| Formula | Space group | Case | Functional | Remark | Result | experiment |
|---|---|---|---|---|---|---|
| Pm-3m LaAlO3(100) on F-43m GaP(100), fit 2 | - | - | r2SCAN+rVV10 with HSE06 band edges | - | valence offset (film less substrate) -2.72 eV; conduction offset (film less substrate) -0.0654 eV | - |
| hexagonal Mg4IrPdIn2 | P-6m2 | - | r2SCAN | - | resistivity times mean free path along worst axis 17.6 ×10⁻¹⁶ Ω m² | - |
| Ag2ZnSnS4 | I-42m | (103) surface | r2SCAN | - | surface energy 0.48 J/m2 | - |
| monoclinic C16H16BrNO4 | Cc | - | HSE06 | - | computed band gap 3.91 eV | - |
| tetragonal V4MoRu | P4/mmm | - | r2SCAN | - | plasma frequency 5.58 eV; rms Fermi velocity 6.03 ×10⁵ m/s; resistivity times mean free path 10.1 ×10⁻¹⁶ Ω m²; lowest plasma frequency 4.53 eV; highest plasma frequency 6.03 eV; resistivity times mean free path along best axis 8.63 ×10⁻¹⁶ Ω m² | - |
| a-HfO2–largely disordered LuMo interface | - | - | r2SCAN | a learned potential made the glass; this method failed its lab check | effective work function 3.488 eV | - |
| (3-12) triclinic Ti14Nb5O4N17 surface | P-1 | - | r2SCAN | - | surface energy 1.37 J/m2 | - |
| orthorhombic HgCd2S3 | Cmc2_1 | negative charge carriers (e⁻) | HSE06 with spin–orbit coupling | - | Seebeck coefficient at 300 K (doping 1e+18 per cm³) -248 μV/K; Seebeck coefficient at 300 K (doping 1e+19 per cm³) -91 μV/K; Seebeck coefficient at 300 K (doping 1e+20 per cm³) -24 μV/K | - |
| hexagonal InTi3N2 | P6_3/mmc | - | r2SCAN | - | quadrupole coupling size (N) 0.062 MHz; highest NQR line (N) 0.046 MHz | - |
| orthorhombic BaSrRhP | Amm2 | - | r2SCAN+rVV10 | - | resistivity times mean free path along worst axis 272 ×10⁻¹⁶ Ω m² | - |
| hexagonal WRu3 | P-6m2 | - | r2SCAN | - | mean phonon frequency (W) 135 cm-1; mean phonon frequency (Ru) 179 cm-1 | - |
| CaLiBi | I4/mmm | - | r2SCAN | - | formation energy -0.81 eV/atom | - |
| tetragonal Zr4MnFe3 | P4/mmm | - | MACE-MPA-0 (machine-learned potential) | - | elastic constant C44 43.24 GPa; highest zone-centre vibration of the computed cell 232.5 cm⁻¹; Poisson's ratio (Hill average) 0.305; longitudinal speed of sound in a polycrystal 5.178 km/s; transverse speed of sound in a polycrystal 2.741 km/s; elastic Debye temperature 361.1 K | - |
| tetragonal Zr3GeO8 | I-42m | point defect N_O, Wyckoff position 8i (0.21, 0.21, 0.41) | r2SCAN with HSE06 band edges | further charges may be stable | emission width at 300 K (electron capture at charge 0) 0.71 eV | - |
| columbite magnesium niobate (100)/orthorhombic lanthanum ferrite (110) | - | - | r2SCAN+rVV10 with HSE06 band edges | - | valence offset (film less substrate) -0.80 eV; conduction offset (film less substrate) 0.73 eV | - |
| RbH2PO3 | P21/c | - | r2SCAN shifted to the HSE06 gap | - | refractive index at 589 nm (along b) 1.51; refractive index at 589 nm (at 18° from a) 1.53; refractive index at 589 nm (at 31° from c) 1.56 | - |
| monoclinic Ba2OFAt | C2/m | point defect V_F⁰, 30-atom cell, μi = μi(pure element) | HSE06 | doubtful: it includes the strain energy of another functional's geometry | formation energy 6.31 eV | - |
| tetragonal AgGaTe2 | I-42d | - | rVV10 | - | formation energy -0.23 eV/atom | formation enthalpy = -140.2 kJ/mol |
| ZrTi3N | Pm-3m | - | r2SCAN | without LO-TO splitting | highest zone-center phonon frequency 513 cm-1 | - |
| monoclinic Cd3O2Cl2 | P2_1/c | - | r2SCAN | - | quadrupole coupling size (Cl) 10.1 MHz; highest NQR line (Cl) 5.22 MHz | - |
| monoclinic Cs2BaPb2Se4 | C2/m | - | r2SCAN+rVV10 | - | energy above hull 12 meV/atom; cohesive energy 3.60 eV/atom; density 5.62 g/cm³; formation energy with spin-orbit coupling -1.259 eV/atom | - |
| rhombohedral Zn3Ga2 | R-3m | - | r2SCAN | - | width of hyperbolic range 0.00 eV; mean interband ε2 from 800 to 2500 nm 86 | - |
| orthorhombic Zr3N4 | Pnma | point defect Al_Zr, Wyckoff position 4c at (0.07, 0.25, 0.12), chemical potentials set by the host's decomposition phases | r2SCAN with HSE06 band edges | - | formation energy with Fermi level in mid gap 2.18 eV | - |
| chalcopyrite CdSnSb2 | - | - | r2SCAN+rVV10 | - | bulk modulus 45 GPa | - |
| Se2F | P1 | - | r2SCAN+rVV10 and r2SCAN | - | electron Frohlich coupling 1.55; electron polaron binding 36 meV; electron polaron mass 0.84 m_e; hole Frohlich coupling 1.30; hole polaron binding 31 meV; hole polaron mass 0.49 m_e | - |
| sphalerite ZnTe | - | point defect V_Te⁰, Te-rich | r2SCAN+rVV10 | - | unrelaxed formation energy 4.44 eV; change of net moment 0.0 μB | - |
| orthorhombic Ca3Mg9Rh2 | Immm | - | r2SCAN | - | plasma frequency 4.02 eV; rms Fermi velocity 5.17 ×10⁵ m/s; resistivity times mean free path 17.4 ×10⁻¹⁶ Ω m²; lowest plasma frequency 3.75 eV; highest plasma frequency 4.47 eV; resistivity times mean free path along best axis 14.3 ×10⁻¹⁶ Ω m² | - |
| orthorhombic Mg4TeSe2S | Pmn2_1 | - | r2SCAN | - | density 3.19 g/cm³; energy above competing phases 18 meV/atom; cohesive energy 3.54 eV/atom | - |
| monoclinic LaCu2As2O4Se2 | C2/m | - | r2SCAN | - | mean Bader basin volume (La) 17.9 Å³; mean Bader basin volume (Cu) 14.0 Å³; mean Bader basin volume (As) 17.9 Å³; mean Bader basin volume (O) 14.9 Å³; mean Bader basin volume (Se) 27.8 Å³ | - |
| rhombohedral In2B2P3Sb | R3m | - | r2SCAN | - | lowest optical phonon at the zone centre (negative if imaginary) 44.66 cm⁻¹ | - |
| tetragonal La2AuAl7 | P4mm | - | optB88-vdW | - | density of states within about 0.4 eV of the Fermi level 0.404 states/eV per atom | - |
| monoclinic CdSn2Br6 | C2/m | - | r2SCAN+rVV10 | - | mean electron effective mass 0.55 m_e | - |